First-principles data

Calculations on FeB (space group P-6m2) with PET-OMat-S (machine-learned potential) yield a unit-cell volume (Z = 1) of 16.21 Å³.

Calculations on Ge2H6BrCl (space group Pmc21) with r²SCAN+D4 yield a volume of the unit cell (20 atoms) of 338.6 Å³.

Calculations on Pb5S2SeTe2 (space group Imm2) with HSE yield a volume of the conventional unit cell (20 atoms) of 606.5 Å³.

Calculations on NdRbTe2 (space group R-3m) with GGA-PBEsol yield a conventional cell volume (hexagonal axes) of 455.8 Å³ and a number of formula units Z of 3.

Calculations on MnFeO(PO4) (space group C2/c) with r²SCAN+U yield a cell volume (Z = 4) of 367.0 Å³ and a volume per atom of 11.47 Å³.

With OFR2, we obtain for MnV2 (space group I4/mmm) a conventional cell volume of 72.02 Å³, a number of atoms in the cell of 6 and a volume per atom of 12.00 Å³.

Calculations on In8IrLa2 (space group P4/mmm) with PET-OMat-S (machine-learned potential) yield a cell volume (11 atoms) of 283.6 Å³.

With GGA-PBEsol, we obtain for VRu2HfO8 (space group P-4m2) a cell volume V (Z = 1) of 144.7 Å³.